DFT results

We ran r2SCAN+rVV10 on orthorhombic TaNb2Se5 [#63] and found that its density is 7.67 g/cm³, its energy above competing phases is 57 meV/atom, its cohesive energy is 5.38 eV/atom and its states at Fermi level is 0.19 per eV per atom.
When orthorhombic SmNb3O9 [#33] is calculated with DFT-r2SCAN, the density is 6.18 g/cm³ and the energy above competing phases is 11 meV/atom.
We ran r2SCAN+rVV10 on triclinic Bi2Ge2S7 [#1] and found that its density is 4.43 g/cm³, its energy above competing phases is 108 meV/atom and its cohesive energy is 3.48 eV/atom.
We ran DFT-r2SCAN on CsInCl3 [Pm-3m] and found that its density is 3.717 g/cm³, its mean distance to the nearest neighbour is 2.928 Å, its lattice constant a is 5.408 Å and its mean distance from the In site to its 6 nearest neighbours is 2.704 Å.
We ran r2SCAN+rVV10 on amorphous (HfO2)0.59(SiO2)0.3(ZrO2)0.11 (remark: a learned potential made the glass) and found that its density is 6.79 g/cm³.
In the lab, BaCu2SnS4 (trigonal, P31) shows a density of 4.532 g/cm³ (directly measured density). We ran DFT-r2SCAN on trigonal BaCu2SnS4 [#152] and found that its density is 4.58 g/cm³, its energy above competing phases is -14 meV/atom and its cohesive energy is 4.08 eV/atom.
We ran DFT-r2SCAN on Mg2Pd4Pt2P [I4/mmm] (remark: elastically unstable) and found that its density is 10.3 g/cm³.
When orthorhombic Cs2PbBrCl2I [#44] is calculated with DFT-r2SCAN, the density is 4.017 g/cm³, the mean distance to the nearest neighbour is 3.135 Å, the lattice constant a is 5.681 Å, the lattice constant b is 5.909 Å, the lattice constant c is 18.49 Å and the mean distance from Br to its nearest neighbour is 2.961 Å.